According to r²SCAN with HSE06 band edges, a V<sub>O</sub> center in PZT 75/25 (Pb<sub>4</sub>Zr<sub>3</sub>TiO<sub>12</sub>) [Cm] (site 2a at 0.2 0 0.1) (remark: further charges may be stable; The perfect crystal gains by a distortion that a defect or a carrier set off in another calculation, so it is probably unstable at 0 K, and these numbers are for the undistorted form) has a ZPL energy for hole capture by the 0 charge state of 2.70 eV, a relaxation energy for hole capture in charge state 0 of 0.69 eV, a mean phonon energy E<sub>ph</sub> for capture of a hole by the 0 charge state of 47 meV, a HR factor S, lower limit (h⁺ capture, charge state 0) of 14.7, a classical barrier for nonradiative hole capture in charge state 0 of 1.45 eV and a photoluminescence peak energy for radiative recombination of a valence-band hole with the defect in charge state 0 of 2.01 eV.
According to r²SCAN with HSE06 band edges, N vacancy in Ba4TiN4 [P-1] (site 2i at 0.08 0.64 0.14) (remark: further charges may be stable) has a zero-phonon line (ZPL) for electron capture at q = +2 of 0.97 eV, a reorganization energy for electron capture by the q = +2 defect of 0.30 eV, an average vibrational quantum for electron capture by a centre of charge +2 of 43 meV, a HR factor S, lower limit (e⁻ capture, charge state +2) of 7.0, a classical barrier for electron capture by multiphonon emission at a center of charge +2 of 0.38 eV and a PL peak position for radiative electron capture by the +2 charge state of 0.67 eV.
According to DD-RSH-CAM, a Cu<sub>i</sub> center in rhombohedral barium metatitanate [R3m] (remark: further charges may be stable) has a ZPL energy for hole capture by the +1 charge state of 3.90 eV, a relaxation energy for hole capture in charge state +1 of 1.55 eV, a photoluminescence peak energy for radiative recombination of a valence-band hole with the defect in charge state +1 of 2.35 eV and an emission FWHM at 300 K for hole capture in charge state +1 of 0.80 eV.
According to r²SCAN+rVV10 with HSE06 band edges, a H<sub>i</sub> center in orthorhombic germanium disulphide has a ZPL energy for hole capture by the -1 charge state of 1.86 eV, a relaxation energy for hole capture in charge state -1 of 0.65 eV, a photoluminescence peak energy for radiative recombination of a valence-band hole with the defect in charge state -1 of 1.20 eV and an emission FWHM at 300 K for hole capture in charge state -1 of 0.46 eV.
According to r²SCAN with HSE06 band edges, an As<sub>i</sub> center in c-boron monoarsenide has a ZPL energy for hole capture by the -1 charge state of 0.96 eV and a mean phonon energy E<sub>ph</sub> for capture of a hole by the -1 charge state of 52 meV.
At the r²SCAN with HSE06 band edges level, a Cl<sub>O</sub> center in BaSiP<sub>2</sub>O<sub>8</sub> [C2/m] (site 4i at 0.32 0 0.88) shows a ZPL energy for hole capture by the -1 charge state of 3.96 eV, a relaxation energy for hole capture in charge state -1 of 1.86 eV, a mean phonon energy E<sub>ph</sub> for capture of a hole by the -1 charge state of 66 meV, a HR factor S, lower limit (h⁺ capture, charge state -1) of 28.2, a classical barrier for nonradiative hole capture in charge state -1 of 0.59 eV and a photoluminescence peak energy for radiative recombination of a valence-band hole with the defect in charge state -1 of 2.10 eV.
At the r²SCAN with HSE06 band edges level, a Si<sub>Li</sub> center in CdLi<sub>2</sub>SiS<sub>4</sub> [Pmn2<sub>1</sub>] shows a zero-phonon line (ZPL) for electron capture at q = +3 of 2.05 eV, a reorganization energy for electron capture by the q = +3 defect of 0.87 eV, an average vibrational quantum for electron capture by a centre of charge +3 of 22 meV, a HR factor S, lower limit (e⁻ capture, charge state +3) of 39.8, a classical barrier for electron capture by multiphonon emission at a center of charge +3 of 0.40 eV and a PL peak position for radiative electron capture by the +3 charge state of 1.18 eV.
According to r²SCAN with HSE06 band edges, interstitial H in Ba3V2O8 [R-3m] (remark: further charges may be stable) has a ZPL energy for hole capture by the 0 charge state of 4.08 eV, a relaxation energy for hole capture in charge state 0 of 1.12 eV, a mean phonon energy E<sub>ph</sub> for capture of a hole by the 0 charge state of 79 meV, a HR factor S, lower limit (h⁺ capture, charge state 0) of 14.2, a classical barrier for nonradiative hole capture in charge state 0 of 1.96 eV and a photoluminescence peak energy for radiative recombination of a valence-band hole with the defect in charge state 0 of 2.96 eV.